First-principles data

crystal & space group & case & functional & remark & result & lab value \\
\hline
Ru$_2$Ag$_3$LiO$_6$ & C2/m & (010) surface, slab thickness = 8.9 Å & PBEsol & - & magnetic moment per atom 0.17 μB per atom & - \\
SnCdCu$_2$Te$_2$Se$_2$ & Fmm2 & - & r2SCAN+SOC & The undoped crystal's own electrons and holes change the coefficient by 10 μV/K or more up to 10¹⁹ per cm³ at 300 K, up to 10²⁰ at 600 K and up to 10²⁰ at 900 K, and the second set's often at heavier doping and lower temperature too. Those values, of which some even have their sign reversed, hang on the overlap, and on giving electrons and holes the same relaxation time. r2SCAN can close a real gap. HSE06 gives these bands a gap of 0.39 eV & ratio of electrical conductivity to relaxation time at 300 K without doping 1.5 ×10¹⁸ per Ω m s; ratio of electrical conductivity to relaxation time at 600 K without doping 3.4 ×10¹⁸ per Ω m s; ratio of electrical conductivity to relaxation time at 900 K without doping 5.9 ×10¹⁸ per Ω m s & - \\
HfRb$_2$O$_3$ & Cmcm & - & r²SCAN & - & hole effective mass along the c axis 1.4 m_e; b-axis hole mass m$_h$,b 1.8 m_e & - \\
Ti2NbAl & Cmcm & (221) surface & r²SCAN & - & specific surface energy 2.13 J/m^2 & - \\
In$_3$HgBa & I4mm & - & r²SCAN & - & wavelength at the reflectance minimum 580 nm; minimum reflectance of the dip 56 % & - \\
Pt$_2$IrRh$_3$ & P4/mmm & Ir-193 Mossbauer data & r²SCAN & - & iridium isomer shift referenced to metallic iridium 0.57 mm/s & - \\
GeSi$_4$C$_4$Sn & I$\bar{4}$ & uniaxial strain ∥ [001]: +1.5%, transverse dimensions constant & r²SCAN & - & average nearest-neighbor distance 1.989 Å; minimum first-shell distance around Si 1.922 Å; maximum first-shell bond length around silicon 1.945 Å & - \\
CuBa$_2$O$_2$Cl & R$\bar{3}$m & - & r²SCAN & - & slope of ω(P) for the highest-energy phonon 7.3 cm-1/GPa; −∂ln ν/∂ln V for the topmost phonon mode 0.53; minimum phonon Gruneisen parameter with a low-frequency cutoff of 50 cm-1 0.48; bulk modulus of elasticity 47 GPa & - \\
Sc$_4$CBr$_5$ & C2/m & - & r2SCAN+rVV10 & - & theoretical bandgap energy 0.00 eV & - \\
PuCe$_2$Rb$_3$Te$_6$ & C2/m & - & r2SCAN+rVV10 & - & electron effective mass m$_e$* at 15° to [101] 16 m_e; effective mass of electrons along the crystallographic b axis 27 m_e & - \\
indium-germanium-selenium glass (12 at.% In, 23 at.% Ge and 65 at.% Se) & - & - & r2SCAN+rVV10 & a learned potential made the glass; its conductivities tend to be high & minimum thermal conductivity at 300 K (Cahill-Pohl model) 0.28 W/(m K); high-temperature k$_{min}$ from the Cahill model 0.29 W/(m K); longitudinal acoustic (LA) sound velocity v$_{LA}$ 2.40 km/s; shear wave velocity 1.30 km/s & - \\
monoclinic CuAl(001)/trigonal CaMg$_2$As$_2$(0001) stack & - & - & r2SCAN+rVV10 & this method failed a lab check: work of separation & work of separation 1.61 J/m^2 & - \\
double perovskite NbDySr$_2$O$_6$ & - & point defect Dy$_{Nb}$ & r2SCAN with HSE06 band edges & further charges may be stable & number of unpaired spins in the 0 charge state (4f electrons not counted) 0.00; number of unpaired spins in the -1 charge state (4f electrons not counted) 1; number of unpaired spins in the -2 charge state (4f electrons not counted) 0.00 & - \\
MgSrB$_2$O$_5$ & P2$_1$/c & temperature: 300 K & r²SCAN & - & a-axis lattice thermal conductivity 1.8 W/(m K); lattice thermal conductivity κ$_l$ in the b direction 2.6 W/(m K); c-axis lattice thermal conductivity 2.4 W/(m K) & - \\
ordered Sn$_{0.5}$Ge$_{0.5}$Se & R3m & - & r2SCAN+rVV10 & - & ρ$_{calc}$ 5.55 g cm⁻³; E$_{compound}$ − E$_{competing}$ phases 37 meV atom⁻¹; energy of cohesion 3.56 eV/atom & - \\
Ag$_3$MgSc$_2$ & P4/mmm & - & r²SCAN & - & interband contribution to ε$_2$ at 0.5 eV 56; interband contribution to ε$_2$ at 0.75 eV 36; interband contribution to ε$_2$ at 1 eV 18; interband contribution to ε$_2$ at 1.25 eV 13; interband contribution to ε$_2$ at 1.5 eV 13; interband contribution to ε$_2$ at 2 eV 10 & - \\
EuZr(BO3)2 & R-3 & - & HSE06 & - & theoretical bandgap energy 2.66 eV & - \\
RbBS$_3$ & P2$_1$/c & - & r²SCAN & - & ε$_s$ 7.0 & - \\
4H-SiC & P63mc & Si on C's site next to interstitial O & r²SCAN & - & (2+/0) transition level above the valence band 0.94 eV; (0/2-) transition level above the valence band 2.33 eV & - \\
GeSiS4 & I-4 & - & PBEsol & - & average electron effective mass 0.80 m_e & - \\
Cd$_3$SrCs$_4$F$_{12}$ & Im$\bar{3}$m & - & r2SCAN shifted to the HSE06 gap & - & optical absorption edge at 10 μm⁻¹ (direct transitions only) 7.61 eV; linear absorption coefficient (direct transitions, 589 nm) 0.00 per μm; ideal solar conversion efficiency of a 0.5 micron thick PV cell without phonon-assisted absorption 0.0 % & - \\
Ca$_5$Si$_2$N$_6$ & C2/m & point defect Va$_{Ca}$, lattice site 4h, frac. coords 0 0.24 0.5, in the growth limit where the defect forms most readily & r2SCAN with HSE06 band edges & - & formation energy at the VBM for charge state +4 3.07 eV; formation energy at the VBM for charge state -1 4.38 eV; formation energy at the VBM for charge state -2 5.27 eV & - \\
NiMoP & P$\bar{6}$2m & - & r²SCAN & - & electron–phonon mass-enhancement parameter λ 0.78; relative contribution of the three lowest phonon branches to λ 20 %; superconducting T$_c$ 9.1 K; anisotropic T$_c$ 8.9 K; McMillan T$_c$ 9.7 K; Allen–Dynes T$_c$ 10 K & superconducting temperature = 15.5 K (Fe2P type, resistivity) \\
trigonal La2Au4ZnSn & P-3m1 & - & HSE06 & - & theoretical bandgap energy 0.00 eV & - \\